{"formula": "HfP2O6F2", "sg": "#164", "case": "sheet, 3-layer-thick film", "xc": "rVV10", "surface IP [eV]": 8.10}
{"formula": "Ag2MgTeS4", "sg": "#74", "xc": "r²SCAN", "silver 4d occupation number per atom": 9.8, "occupied Ag 4d band center relative to the Fermi level [eV]": -3.51, "tellurium 5s occupation number per atom": 2.0, "occupied Te 5s band center relative to the Fermi level [eV]": -11.94, "tellurium 5p occupation number per atom": 3.1, "sulfur 3p occupation number per atom": 4.9}
{"formula": "SrAgIn2", "sg": "#166", "xc": "PBEsol", "lowest ω_opt(Γ) (< 0 if imaginary) [cm-1]": 47.67}
{"formula": "melt-quenched amorphous Si22.2K12.9Na9.3O55.6", "xc": "r2SCAN+rVV10", "remark": "a learned potential made the glass", "amorphous limit of thermal conductivity (Cahill–Pohl) at room temperature [W/m-K]": 0.80, "Cahill–Pohl κ_min in the high-temperature limit [W/m-K]": 0.87, "longitudinal sound velocity [km/s]": 4.66, "transverse speed of sound [km/s]": 2.58}
{"formula": "barium zirconate (BaZrO3)", "sg": "#140", "case": "Ca atom occupying a Zr lattice site (Ca_Zr), 12.5% Ca substitution", "xc": "PBEsol", "remark": "doubtful: the moment doesn't fit the electron count, so bands are partly filled on this k-mesh", "total spin moment ms of the cell [μB]": 1.627, "maximum local spin moment [μB]": 0.188}
{"formula": "monoclinic tungsten trioxide", "sg": "#14", "case": "+3% [010] uniaxial strain", "xc": "PET-MAD-S 1.6 (machine-learned potential)", "E_strain [meV/atom]": 3.178, "σ (uniaxial, tension positive) [GPa]": 1.984}
{"formula": "silicon disulfide (SiS2)", "sg": "#137", "xc": "HSE06", "calculated minimum direct band gap [eV]": 2.96}
{"formula": "chalcopyrite MgSnP2", "case": "temperature: 600, bands: hse06, doping: 21", "xc": "Boltzmann transport at a constant relaxation time (r2SCAN's bands fitted to HSE06's, with spin-orbit coupling)", "CRTA Seebeck coefficient α at a p-type doping level of 10²¹ cm⁻³ and 600 K [uV/K]": 112, "conductivity mass for p-type doping of 10²¹ cm⁻³ at 600 K [m_0]": 0.78, "complexity factor Nv*K* for p-type doping of 10²¹ carriers/cm³ at 600 K": 4.3, "(S²σ)_max for hole doping (CRTA, τ = 10 fs, T = 600 K) [μW/(cm K²)]": 45.7, "best-axis power factor S²σ at optimal hole doping at 600 K for a relaxation time of 10 fs [μW/(cm K²)]": 48.1, "p-type PF_best/PF_worst at 600 K and the optimal doping for the best axis": 1.1}
{"formula": "TaNbVN3", "sg": "#8", "xc": "PBEsol", "K0 [GPa]": 347}
{"formula": "Ag5MgSbO6", "sg": "#163", "xc": "r²SCAN", "K/G": 3.65, "speed of sound (longitudinal) [km/s]": 4.79, "shear wave velocity [km/s]": 2.15, "average elastic wave velocity vm [km/s]": 2.42, "characteristic Debye temperature Θ [K]": 304, "minimum lattice contribution to the thermal conductivity [W/m-K]": 0.90}
{"formula": "SrMgSbI", "sg": "#166", "xc": "r2SCAN+rVV10", "dE_g/dP [meV/GPa]": -26.5, "calculated change in band gap per unit volumetric strain [eV]": 0.56, "calculated change in the smallest direct energy gap per unit volumetric strain [eV]": -1.66, "B [GPa]": 21.1}
{"formula": "defect chalcopyrite cadmium indium telluride", "case": "after r2SCAN+rVV10 structural relaxation", "measured": "band gap 1.15 eV (indirect)", "xc": "DD-RSH-CAM with spin-orbit coupling", "calculated band gap Eg [eV]": 1.61}
{"formula": "Mg4In3Ga2", "case": "(110) film, thickness ≈ 8 Å, indices referred to the ordered cell, Cd substituted for the outermost In", "xc": "LDA", "E_vac − EF [eV]": 3.94}
{"formula": "LaYO3(100) [Pnma]/WSe2(0001) [P63/mmc] interface", "xc": "r2SCAN+rVV10 with HSE06 band edges", "ΔEv (film relative to the substrate) [eV]": -1.55, "ΔEc (film relative to the substrate) [eV]": 3.39}
{"formula": "Sc3MnC4", "sg": "#71", "xc": "r²SCAN", "C11 [GPa]": 299, "C12 [GPa]": 75.0, "C13 [GPa]": 86.6, "C22 [GPa]": 402, "C23 [GPa]": 56.4, "C33 [GPa]": 373}
{"formula": "IrVO3", "sg": "#6", "xc": "r2SCAN+U", "remark": "the magnetic order is undecided", "largest atom-resolved magnetic moment [μB]": 0.88, "magnetization [T]": 0.23, "absolute DOS spin polarization at EF [%]": 5, "energy of the lowest non-ferromagnetic order relative to the ferromagnetic state [meV per magnetic atom]": 0.0}
{"formula": "Sr2GaBr", "sg": "#11", "xc": "r2SCAN+rVV10", "N_4d(EF) of Sr in states/(eV·Sr atom)": 0.18, "N_4s(EF) of Ga in states/(eV·Ga atom)": 0.006, "N_4p(EF) of Ga in states/(eV·Ga atom)": 0.16, "N_4p(EF) of Br in states/(eV·Br atom)": 0.015}
{"formula": "CdGaSbSe", "sg": "R3m", "xc": "r2SCAN+rVV10", "formation enthalpy [eV atom⁻¹]": -0.45}
{"formula": "SrNb4O6", "sg": "#123", "xc": "r²SCAN", "average partial charge on strontium by Bader partitioning [e]": 1.67, "average partial charge on niobium by Bader partitioning [e]": 1.57, "average partial charge on oxygen by Bader partitioning [e]": -1.33}
{"formula": "Tl3PuF7", "sg": "#8", "xc": "r²SCAN", "magnitude of the spin contribution to the plutonium magnetic moment in the presence of SOC [μB]": 3.33, "total spin magnetic moment with spin-orbit coupling [μB per formula unit]": 3.84}
{"formula": "Ca2La2Y3", "sg": "#65", "xc": "r²SCAN", "E_above_hull [meV/atom]": 102, "atomisation energy per atom [eV atom⁻¹]": 3.38, "mass per unit volume [g/cc]": 4.04}
{"formula": "magnesium tantalate (MgTa2O6)", "sg": "#60", "case": "native Ta interstitial (Ta_i)", "xc": "DD-RSH-CAM", "E(-1/-2) - E_VBM [eV]": 6.04, "E_CBM - E(-1/-2) [eV]": 1.10, "E(-2/-3) - E_VBM [eV]": 6.14, "E_CBM - E(-2/-3) [eV]": 1.00}
{"formula": "Cs2GeF2Cl4", "sg": "#139", "case": "+2% equibiaxial strain in (001)", "xc": "TASK", "calculated band gap Eg [eV]": 4.70}
{"formula": "orthorhombic lanthanum scandate", "case": "+1.2% [010] uniaxial strain", "xc": "r2SCAN+D3(BJ)-ATM", "remark": "without LO-TO splitting", "highest-frequency Γ mode without LO–TO splitting [cm-1]": 673}
{"formula": "K4TlBr5", "sg": "Immm", "xc": "HSE06", "calculated minimum direct band gap [eV]": 4.47, "calculated band gap in the presence of spin-orbit coupling [eV]": 3.97, "calculated direct gap Eg,dir with spin-orbit coupling included [eV]": 4.00}
{"formula": "monoclinic zinc metasilicate pyroxene", "xc": "r²SCAN", "remark": "without LO-TO splitting", "highest-frequency Γ mode without LO–TO splitting [cm-1]": 1066}
{"formula": "PbUSiO6·H2O", "sg": "#14", "xc": "r²SCAN", "me* along b [m_0]": 11}
{"formula": "AgAlGeTe4", "sg": "#82", "xc": "r2SCAN+rVV10", "E_above_hull [meV/atom]": 0.0, "atomisation energy per atom [eV atom⁻¹]": 3.25, "mass per unit volume [g/cc]": 5.51, "formation energy with SOC [eV atom⁻¹]": -0.246}
{"formula": "CsKSiSeS2", "sg": "#12", "xc": "r2SCAN+rVV10", "remark": "without LO-TO splitting", "highest-frequency Γ mode without LO–TO splitting [cm-1]": 568}
{"formula": "(100)-oriented VMo2S4 surface", "sg": "#12", "case": "S-terminated, with V beneath and, on the other side, S-terminated, with Mo beneath", "xc": "r²SCAN", "averaged surface energy E_surf [J/m²]": 1.26, "tensile surface stress averaged over both faces and all in-plane directions [N/m]": 0.5}
{"formula": "Ba2Rh2Sn3", "sg": "#12", "xc": "r²SCAN", "density of states at the Fermi level [per eV per atom]": 0.43}
{"formula": "ordered CaZr0.5Ti0.5SiO5", "sg": "#2", "case": "interstitial H (H_i), at the defect's most favorable μ limit", "xc": "r2SCAN with HSE06 band edges", "remark": "further charges may be stable", "formation energy (EF = Eg/2) [eV]": -0.09}